Computed values

GGA-PBEsol run on CuIn5 [I4/mcm], Au substituting for Cu, 1 in 4 finished: D(E) averaged from about 0.4 eV below to about 0.4 eV above E_F = 0.386 states/eV per atom
HSE run on Hf3AuN [Pm-3m] finished: D(E) averaged from about 0.4 eV below to about 0.4 eV above E_F = 0.392 states/eV per atom, G_H = 103.9 GPa, VRH Young's modulus = 262.4 GPa, elastic stiffness c11 = 360.9 GPa, elastic stiffness c12 = 96.66 GPa, elastic stiffness c44 = 88.38 GPa
SCAN run on ZrTiTe2 [P-6m2], (1+1) SL finished: D(E) averaged from about 0.4 eV below to about 0.4 eV above E_F = 0.338 states/eV per atom
MS-PBEl run on Pd3NiAu2 [P4/mmm], FM ordering finished: D(E) averaged from about 0.4 eV below to about 0.4 eV above E_F = 0.737 states/eV per atom, degree of spin polarisation around E_F = -36.11 %, largest on-site spin moment = 1.087 μ_B
rVV10 run on Heusler NbRu2Al, Ga(Al) defect, substitution level 1/8 finished: D(E) averaged from about 0.4 eV below to about 0.4 eV above E_F = 0.113 states/eV per atom
GGA-PBEsol run on Ba3LaTa4Ir4 [I4mm], at the lattice parameters of Ba3SrTa4Ir4 finished: D(E) averaged from about 0.4 eV below to about 0.4 eV above E_F = 0.939 states/eV per atom
SCAN+rVV10 run on Mg2ScWS3O3 [P1] finished: D(E) averaged from about 0.4 eV below to about 0.4 eV above E_F = 0.236 states/eV per atom
rMS-RPBEl run on Ge5C [P21] finished: D(E) averaged from about 0.4 eV below to about 0.4 eV above E_F = 0.324 states/eV per atom
MS-B86bl run on rock-salt ScSe, Re(Sc) defect, x_Re = 6.25% finished: D(E) averaged from about 0.4 eV below to about 0.4 eV above E_F = 0.545 states/eV per atom
DFT-LDA run on Rh2CoAl4 [P4/mmm], neutral V(Al) defect, 28-atom simulation cell finished: D(E) averaged from about 0.4 eV below to about 0.4 eV above E_F = 0.420 states/eV per atom
rSCAN run on SnPbGe3Si [Cc] finished: D(E) averaged from about 0.4 eV below to about 0.4 eV above E_F = 0.059 states/eV per atom
GGA-PBEsol run on TiRu2Ni2Al3 [Cm], Mo(Ti) defect, substitution level 1/4 (remark: doubtful: it relaxed to a cell whose proportions differ from the given one's by over 8%) finished: D(E) averaged from about 0.4 eV below to about 0.4 eV above E_F = 0.540 states/eV per atom
MS-B86bl run on Ba5Sr3Ca2Zn2 [I4mm], I4mm order with 53% unlike pairs finished: D(E) averaged from about 0.4 eV below to about 0.4 eV above E_F = 1.265 states/eV per atom
N12 run on Pd4Cu3As [I4/mmm], P(As) defect, substitution level 1/4 finished: D(E) averaged from about 0.4 eV below to about 0.4 eV above E_F = 0.405 states/eV per atom
vdW-DF-cx run on HfTiPt2Se8 [P2/m], neutral V(Pt) defect (site 1 of 2), 24-atom simulation cell finished: D(E) averaged from about 0.4 eV below to about 0.4 eV above E_F = 0.395 states/eV per atom
GGA-PBEsol run on Zr3TiMoC4 [Cm] finished: D(E) averaged from about 0.4 eV below to about 0.4 eV above E_F = 0.442 states/eV per atom, mixing enthalpy with respect to I4/m Ti4MoC4 and I4/m Zr4MoC4 = 34.44 meV atom⁻¹
LAK run on Mg4RhNi [I422], neutral O(i) defect, 24-atom simulation cell finished: D(E) averaged from about 0.4 eV below to about 0.4 eV above E_F = 0.404 states/eV per atom
revTPSS run on Sr4CdInSi2 [Pmm2], (1+1) SL finished: D(E) averaged from about 0.4 eV below to about 0.4 eV above E_F = 0.605 states/eV per atom
HSE run on Pt2NiPdSe8 [P-1] finished: D(E) averaged from about 0.4 eV below to about 0.4 eV above E_F = 0.249 states/eV per atom
TM run on CoNi7Si2Ge2 [Pm] finished: D(E) averaged from about 0.4 eV below to about 0.4 eV above E_F = 0.462 states/eV per atom
BEEF-vdW run on FeCo4Ni7 [P-1] finished: D(E) averaged from about 0.4 eV below to about 0.4 eV above E_F = 1.079 states/eV per atom, degree of spin polarisation around E_F = -68.51 %, largest on-site spin moment = 2.742 μ_B
GGA-PBEsol run on SnGe11 [C222], neutral Ge vacancy (site 5 of 5), 24-atom cell finished: D(E) averaged from about 0.4 eV below to about 0.4 eV above E_F = 0.261 states/eV per atom
DFT-LDA run on WHfSe3Te [P3m1], on the lattice of WTiSe3Te finished: D(E) averaged from about 0.4 eV below to about 0.4 eV above E_F = 0.393 states/eV per atom
optB88-vdW run on MgFe2O3 [C2/m], at 4.5 GPa (remark: not the ground state) finished: D(E) averaged from about 0.4 eV below to about 0.4 eV above E_F = 0.651 states/eV per atom, largest on-site spin moment = 3.385 μ_B